DFT results

Calculations on La4FeSb2Se10 (space group Pbcm, orthorhombic) with r2SCAN+rVV10 yield a Néel temperature TN of 21 K, a magnetic transition temperature (MFA) of 58 K, a Curie–Weiss temperature of -31 K, a magnon bandwidth of 9.2 meV and a maximum spin wave speed c_max of 3.5 km/s. With r²SCAN, we obtain for LaMnCoC2 (space group I-4m2, tetragonal) a Néel temperature TN of 641 K, a magnetic transition temperature (MFA) of 863 K, a Curie–Weiss temperature of 578 K, a magnon bandwidth of 426 meV and a min. magnon speed of 28 km/s.